When a C (110) (Fd3̄m)/Ge (111) (Fd3̄m) stack, fit 3 is calculated with r2SCAN+rVV10, the minimum interfacial distance is 1.99 Å.